DFT results

- monoclinic Ga5HfO3 in P21/c, treated as non-magnetic: r2SCAN volume 15 Å³/atom
- trigonal N4Sr2TiZn2 in P-3m1: r2SCAN volume 14 Å³/atom
- orthorhombic As4In6PSb in Pmm2: r2SCAN volume 29 Å³/atom
- rhombohedral Hf2PSe2 in R-3m: HSE06+D3(BJ) volume 21 Å³/atom
- Mn4Co8GeSi3 in R-3m: r2SCAN volume 11 Å³/atom
- trigonal Mo3Nb2W4 in P-3m1: r2SCAN volume 16 Å³/atom
- tetragonal CN3Ti3V in P4mm: GFN1-xTB (tight binding) volume 9 Å³/atom
- cubic C4Ti3W in Pm-3m: r2SCAN volume 10 Å³/atom
- KLi2CuI4 in I-42m: r2SCAN+rVV10 volume 32 Å³/atom
- tetragonal MgRu12Sc8Sn3 in I4/mmm: r2SCAN volume 16 Å³/atom
- monoclinic AsBiN in Cm: r2SCAN+rVV10 volume 29 Å³/atom
- cubic CoGaNb6 in Pm-3: r2SCAN volume 17 Å³/atom